Computed values

| compound | theory | remark | result |
|---|---|---|---|
| AgPt on amorphous HfO2 | r2SCAN meta-GGA | a learned potential made the glass; this method failed a lab check: effective work function on HfO₂ | effective work function 4.416 eV |
| Zr3Ru on amorphous Al2O3 | r2SCAN meta-GGA | a learned potential made the glass; this method failed a lab check: effective work function on HfO₂ | effective work function 3.60 eV |
| crystalline TaWN2 on amorphous HfSiO4 with 7 O/nm² between them | r2SCAN meta-GGA | a learned potential made the glass; this method failed its lab check | effective work function 5.633 eV |
| interface between Nb3Be and amorphous SiO2 | r2SCAN meta-GGA | a learned potential made the glass | effective work function 4.109 eV; vacuum work function of the separated metal slab 3.862 eV |
| interface between crystalline Ta3Zr and amorphous HfSiO4, interfacial oxygen 2 nm⁻² | r2SCAN meta-GGA | a learned potential made the glass; this method failed its lab check | effective work function 3.818 eV |